{"compound": "TiCoAs", "space_group": "P-62m", "method": "r2SCAN", "unit cell volume (Z = 3) [Å³]": 120.9, "volume per atom [Å³]": 13.43}
{"compound": "ferroelectric KH2PO4", "method": "r2SCAN+rVV10", "cell volume (Z = 8) [Å³]": 752.0}
{"compound": "B2 ScPt", "space_group": "Pm-3m", "method": "PET-OMAD-S (machine-learned potential)", "unit-cell volume [Å³]": 34.60, "number of formula units Z": 1, "volume per atom [Å³]": 17.30}
{"compound": "WAl3", "space_group": "I4/mmm, #139", "method": "r2SCAN", "unit cell volume [Å³]": 119.4, "number of atoms in the cell": 8}